formula, symmetry, theory, result
ZnYSi, No. 187, DFT (PBEsol), phonon-limited resistivity at 300 K along the best direction 17.93 μΩ cm; ratio of the highest to the lowest resistivity by direction 1.86; phonon-limited resistivity at 77 K by Ziman's formula 3.36 μΩ cm; rise of the phonon-limited resistivity with temperature at 300 K 0.37 % per K; Drude lifetime of the electrons at 300 K 11.0 fs; plasma energy in PBEsol 4.59 eV
KAlSi, P4/nmm, DFT (r2SCAN), phonon-limited resistivity at 300 K along the best direction 59.49 μΩ cm; ratio of the highest to the lowest resistivity by direction 282.83; phonon-limited resistivity at 77 K by Ziman's formula in r2SCAN 11.46 μΩ cm; rise of the phonon-limited resistivity with temperature at 300 K in r2SCAN 0.38 % per K; Drude lifetime of the electrons at 300 K in r2SCAN 13.2 fs; plasma energy in r2SCAN 2.04 eV
PdRaAs, No. 194, DFT (r2SCAN), phonon-limited resistivity at 300 K along the best direction 24.23 μΩ cm; ratio of the highest to the lowest resistivity by direction 14.78; phonon-limited resistivity at 77 K by Ziman's formula in r2SCAN 7.10 μΩ cm; rise of the phonon-limited resistivity with temperature at 300 K in r2SCAN 0.35 % per K; Drude lifetime of the electrons at 300 K in r2SCAN 8.0 fs; plasma energy in r2SCAN 4.16 eV
Ru2FeSn, Fm-3m, DFT (PBEsol), phonon-limited resistivity at 300 K along the best direction 14.86 μΩ cm; mean spin polarisation of a current that phonons alone scatter 38 %; size of the mean spin polarisation of a current that phonons alone scatter 38 %; largest spin polarisation along any direction of a current that phonons alone scatter 38 %
Al9Co2Ba, No. 191, DFT (PBEsol), phonon-limited resistivity at 300 K along the best direction 9.46 μΩ cm; ratio of the highest to the lowest resistivity by direction 2.44; phonon-limited resistivity at 77 K by Ziman's formula 2.06 μΩ cm; rise of the phonon-limited resistivity with temperature at 300 K 0.38 % per K; Drude lifetime of the electrons at 300 K 31.4 fs; plasma energy in PBEsol 3.16 eV
PbPdK, No. 11, DFT (r2SCAN), phonon-limited resistivity at 300 K along the best direction 31.65 μΩ cm; ratio of the highest to the lowest resistivity by direction 58.95; phonon-limited resistivity at 77 K by Ziman's formula in r2SCAN 15.36 μΩ cm; rise of the phonon-limited resistivity with temperature at 300 K in r2SCAN 0.337 % per K; Drude lifetime of the electrons at 300 K in r2SCAN 7.9 fs; plasma energy in r2SCAN 3.11 eV
InPd4LiSi, No. 123, DFT (PBEsol), phonon-limited resistivity at 300 K along the best direction 4.58 μΩ cm; ratio of the highest to the lowest resistivity by direction 1.96; phonon-limited resistivity at 77 K by Ziman's formula 1.12 μΩ cm; rise of the phonon-limited resistivity with temperature at 300 K 0.37 % per K; Drude lifetime of the electrons at 300 K 23.4 fs; plasma energy in PBEsol 5.55 eV
Y2ZnH2, I4/mmm, DFT (PBEsol), phonon-limited resistivity at 300 K along the best direction 19.68 μΩ cm; ratio of the highest to the lowest resistivity by direction 4.13; phonon-limited resistivity at 77 K by Ziman's formula 4.52 μΩ cm; rise of the phonon-limited resistivity with temperature at 300 K 0.369 % per K; Drude lifetime of the electrons at 300 K 12.3 fs; plasma energy in PBEsol 3.89 eV
LaGeBi, No. 63, DFT (PBEsol), phonon-limited resistivity at 300 K along the best direction 10.86 μΩ cm; ratio of the highest to the lowest resistivity by direction 7.64; resistivity at 300 K of a square wire 8 nm wide 29.4 μΩ cm
Sc4N3S, No. 166, DFT (PBEsol), phonon-limited resistivity at 300 K along the best direction 11.96 μΩ cm; ratio of the highest to the lowest resistivity by direction 9.54; phonon-limited resistivity at 77 K by Ziman's formula 0.59 μΩ cm; rise of the phonon-limited resistivity with temperature at 300 K 0.50 % per K; Drude lifetime of the electrons at 300 K 24.4 fs; plasma energy in PBEsol 3.43 eV
CaCu5-type Cu5Sr, -, DFT (r2SCAN), phonon-limited resistivity at 300 K along the best direction 6.75 μΩ cm
PbInNi3S2, No. 166, DFT (PBEsol), phonon-limited resistivity at 300 K along the best direction 64.64 μΩ cm; ratio of the highest to the lowest resistivity by direction 1.37; phonon-limited resistivity at 77 K by Ziman's formula 12.63 μΩ cm; rise of the phonon-limited resistivity with temperature at 300 K 0.36 % per K; Drude lifetime of the electrons at 300 K 7.0 fs; plasma energy in PBEsol 3.13 eV
K2Au, I4/mmm, DFT (r2SCAN), phonon-limited resistivity at 300 K along the best direction 36.21 μΩ cm; ratio of the highest to the lowest resistivity by direction 2.37; phonon-limited resistivity at 77 K by Ziman's formula in r2SCAN 10.98 μΩ cm; rise of the phonon-limited resistivity with temperature at 300 K in r2SCAN 0.336 % per K; Drude lifetime of the electrons at 300 K in r2SCAN 13.3 fs; plasma energy in r2SCAN 2.86 eV
Lu3Si3B2H, No. 189, DFT (PBEsol), phonon-limited resistivity at 300 K along the best direction 28.25 μΩ cm; ratio of the highest to the lowest resistivity by direction 1.37; phonon-limited resistivity at 77 K by Ziman's formula 3.11 μΩ cm; rise of the phonon-limited resistivity with temperature at 300 K 0.43 % per K; Drude lifetime of the electrons at 300 K 9.7 fs; plasma energy in PBEsol 4.02 eV
Y2NaPo3, No. 164, DFT (PBEsol), phonon-limited resistivity at 300 K along the best direction 52.31 μΩ cm; ratio of the highest to the lowest resistivity by direction 7.37; phonon-limited resistivity at 77 K by Ziman's formula 16.00 μΩ cm; rise of the phonon-limited resistivity with temperature at 300 K 0.34 % per K; Drude lifetime of the electrons at 300 K 8.3 fs; plasma energy in PBEsol 2.84 eV
KBaNb2O6, P4/mmm, DFT (r2SCAN), phonon-limited resistivity at 300 K along the best direction 19.85 μΩ cm; ratio of the highest to the lowest resistivity by direction 1.11; phonon-limited resistivity at 77 K by Ziman's formula in r2SCAN 1.01 μΩ cm; rise of the phonon-limited resistivity with temperature at 300 K in r2SCAN 0.486 % per K; Drude lifetime of the electrons at 300 K in r2SCAN 17.3 fs; plasma energy in r2SCAN 3.71 eV
Zn2AuRb, No. 166, DFT (PBEsol), phonon-limited resistivity at 300 K along the best direction 11.13 μΩ cm; ratio of the highest to the lowest resistivity by direction 11.61; phonon-limited resistivity at 77 K by Ziman's formula 3.59 μΩ cm; rise of the phonon-limited resistivity with temperature at 300 K 0.34 % per K; Drude lifetime of the electrons at 300 K 10.6 fs; plasma energy in PBEsol 5.37 eV
Ta3Se2, No. 139, DFT (PBEsol), phonon-limited resistivity at 300 K along the best direction 19.19 μΩ cm; ratio of the highest to the lowest resistivity by direction 10.27; phonon-limited resistivity at 77 K by Ziman's formula 4.81 μΩ cm; rise of the phonon-limited resistivity with temperature at 300 K 0.35 % per K; Drude lifetime of the electrons at 300 K 9.4 fs; plasma energy in PBEsol 4.36 eV
PtKC6Sb2, No. 156, DFT (PBEsol), phonon-limited resistivity at 300 K along the best direction 16.37 μΩ cm; ratio of the highest to the lowest resistivity by direction 91.76; phonon-limited resistivity at 77 K by Ziman's formula 4.89 μΩ cm; rise of the phonon-limited resistivity with temperature at 300 K 0.369 % per K; Drude lifetime of the electrons at 300 K 22.9 fs; plasma energy in PBEsol 2.96 eV
InSc2H2, No. 139, DFT (PBEsol), phonon-limited resistivity at 300 K along the best direction 15.68 μΩ cm; ratio of the highest to the lowest resistivity by direction 3.48; phonon-limited resistivity at 77 K by Ziman's formula 3.41 μΩ cm; rise of the phonon-limited resistivity with temperature at 300 K 0.376 % per K; Drude lifetime of the electrons at 300 K 18.5 fs; plasma energy in PBEsol 3.59 eV
MgB, No. 194, DFT (PBEsol), phonon-limited resistivity at 300 K along the best direction 5.70 μΩ cm; ratio of the highest to the lowest resistivity by direction 1.90; phonon-limited resistivity at 77 K by Ziman's formula 0.30 μΩ cm; rise of the phonon-limited resistivity with temperature at 300 K 0.56 % per K; Drude lifetime of the electrons at 300 K 25.8 fs; plasma energy in PBEsol 5.30 eV
ZrSiTe, No. 129, DFT (PBEsol), phonon-limited resistivity at 300 K along the best direction 16.42 μΩ cm; ratio of the highest to the lowest resistivity by direction 4.31; phonon-limited resistivity at 77 K by Ziman's formula 2.63 μΩ cm; rise of the phonon-limited resistivity with temperature at 300 K 0.39 % per K; Drude lifetime of the electrons at 300 K 49.1 fs; plasma energy in PBEsol 2.12 eV